First-principles data

With r2SCAN+rVV10 with HSE06 band edges, we obtain for Ir(001) on a LaAlO$_3$(10$\bar{1}$4) (rhombohedral perovskite structure) substrate an electron barrier of 2.27 eV.
Calculations on Pd$_2$Ga on InGaAs$_2$(001) with r2SCAN with HSE06 band edges (remark: this method failed its lab check) yield an electron barrier of -0.15 eV and a hole barrier of 0.66 eV.
Experimentally, W on Ga2O3 (β) has a Schottky barrier for electrons of 1.05 eV (unintentionally doped, e-beam evaporated contact, ideality factor 2.68, I-V). Calculations on W on α-Ga$_2$O$_3$(0001) with r2SCAN with HSE06 band edges (remark: this method failed its lab check) yield an electron barrier of 0.40 eV and a hole barrier of 4.22 eV.
Calculations on BaPd(010) [Cmcm]/MgGeO$_3$(110) [C2/c] with r2SCAN+rVV10 with HSE06 band edges (remark: this method failed a lab check: a barrier's change between two metals on one substrate) yield an electron barrier of 0.09 eV and a hole barrier of 4.49 eV.
Calculations on CoGa(110) [Pm$\bar{3}$m]/NdS$_2$(010) [P2$_1$/c] with r2SCAN+rVV10 with HSE06 band edges (remark: this method failed a lab check: a barrier's change between two metals on one substrate; 4f levels left out) yield an electron barrier of -0.121 eV and a hole barrier of 1.14 eV.
Calculations on Zn(0001) [P6$_3$/mmc]/Na$_3$Sb(0001) [P6$_3$/mmc] with r2SCAN+rVV10 with HSE06 band edges (remark: this method failed a lab check: a barrier's change between two metals on one substrate) yield an electron barrier of 0.15 eV and a hole barrier of 0.74 eV.
With r2SCAN+rVV10 with HSE06 band edges, we obtain for Au(111) on SrF2(111) (fluorite structure) an electron barrier of 4.29 eV.
In the lab, NiGe on Ge shows a Schottky barrier for electrons of 0.5 eV (single crystal, (100) face, n-type, apparent barrier, ideality factor 1.49, I-V) and a Schottky barrier for holes of 0.49 eV (film, 298 K, sulfur-segregated interface, approximate, I-V thermionic emission). With r2SCAN with HSE06 band edges, we obtain for NiGe on Ge(001) an electron barrier of 0.62 eV and a hole barrier of 0.03 eV.
With r2SCAN with HSE06 band edges, we obtain for Rh$_2$Si on ZnSe(001) (remark: this method failed a lab check: a barrier's change between two contacts on one III–V crystal; this method failed a lab check: a barrier's change between two nitrides or other such compounds on Si or Ge) an electron barrier of 1.00 eV and a hole barrier of 1.29 eV.
With r2SCAN+rVV10 with HSE06 band edges, we obtain for PdAs$_2$(100) [Pa$\bar{3}$]/Ag$_2$ZnSnS$_4$(001) [I$\bar{4}$2m] (remark: this method failed a lab check: a barrier's change between two metals on one substrate) an electron barrier of 0.854 eV and a hole barrier of 0.471 eV.
With r2SCAN with HSE06 band edges, we obtain for WC on ZnO(10-10) (remark: this method failed its lab check) an electron barrier of -0.04 eV and a hole barrier of 2.54 eV.
With r2SCAN+rVV10 with HSE06 band edges, we obtain for 1L-MoS$_2$ in contact with ZrSiTe (remark: this method failed a lab check: a barrier's change between two contacts, against spectra) an electron barrier of 0.786 eV and a hole barrier of 1.29 eV.
With r2SCAN with HSE06 band edges, we obtain for ScNi on H-terminated diamond(110) (remark: this method failed its lab check) an electron barrier of 4.33 eV and a hole barrier of 0.97 eV.
With r2SCAN+rVV10 with HSE06 band edges, we obtain for YPt$_3$(100) [Pm$\bar{3}$m]/CaCd$_2$P$_2$(10$\bar{1}$1) [P$\bar{3}$m1] (remark: this method failed a lab check: a barrier's change between two metals on one substrate) an electron barrier of 0.88 eV and a hole barrier of 0.74 eV.
With r2SCAN with HSE06 band edges, we obtain for Cd on CdSe(000$\bar{1}$) (remark: this method failed a lab check: a barrier's change between two contacts on one III–V crystal; this method failed a lab check: a barrier's change between two nitrides or other such compounds on Si or Ge) an electron barrier of 0.31 eV and a hole barrier of 1.10 eV.
Calculations on Cu(100) [Fm$\bar{3}$m]/InF$_3$(10$\bar{1}$4) [R$\bar{3}$c], lattice match 2 with r2SCAN+rVV10 with HSE06 band edges (remark: this method failed a lab check: a barrier's change between two metals on one substrate) yield an electron barrier of 1.30 eV and a hole barrier of 5.14 eV.